crystal; space group; functional; calculated density [g/cm³]; E_compound − E_competing phases [meV atom⁻¹]; E_coh [eV atom⁻¹]
RbCu2Cl3; Cmcm, #63; r2SCAN+rVV10; 3.75; 33; 3.35